First-principles data

When a neutral missing Ta atom (V$_\text{Ta}$) in CoTaSi (Pnma) (24-atom cell, chemical potentials of the pure elements) is calculated with optB88-vdW (remark: doubtful: it includes the strain energy of another functional's geometry), the defect formation enthalpy ΔH$_f$ is 3.08 eV.

When a neutral Pt vacancy in HgPt2S3 (P-3m1) (Pt-rich) is calculated with DFT-r2SCAN, the defect formation enthalpy ΔH$_f$ is 1.30 eV.

When a neutral missing Mg atom (V$_\text{Mg}$) (next to 12 Mg) in HfMg$_{14}$Ca (P$\bar{6}$m2) (32-atom cell, chemical potentials of the pure elements) is calculated with DFT-HSE06 (remark: doubtful: it includes the strain energy of another functional's geometry), the defect formation enthalpy ΔH$_f$ is 0.81 eV.

When a neutral native Sn interstitial (Sn$_\text{i}$) in SnCa$_2$Se$_4$ (Cmmm) (28-atom cell, chemical potentials of the pure elements) is calculated with DFT-HSE06 (remark: doubtful: it includes the strain energy of another functional's geometry), the defect formation enthalpy ΔH$_f$ is -0.04 eV.

We ran DFT (LDA) on a neutral missing P atom (V$_\text{P}$) (site 4 of 4) in In$_7$P$_4$Sb$_3$ (P1) (28-atom cell, chemical potentials of the pure elements) (remark: doubtful: it includes the strain energy of another functional's geometry) and found that its defect formation enthalpy ΔH$_f$ is 2.43 eV.

We ran DFT (LDA) on a neutral I interstitial in KICl2 (R-3m) (28-atom cell, from the pure elements) (remark: doubtful: it includes the strain energy of another functional's geometry) and found that its defect formation enthalpy ΔH$_f$ is 0.17 eV.

When a neutral Te-on-S antisite defect (Te$_\text{S}$) in Hf$_3$S$_2$Se$_2$Te$_2$ (C2) (27-atom cell, chemical potentials of the pure elements) is calculated with MACE-MPA-0+D3(BJ) (machine-learned potential), the defect formation enthalpy ΔH$_f$ is 1.47 eV.

We ran DFT-r2SCAN on a neutral missing O atom (V$_\text{O}$) in Ca$_3$SiO (Imma) (O-rich) and found that its defect formation enthalpy ΔH$_f$ is 7.33 eV.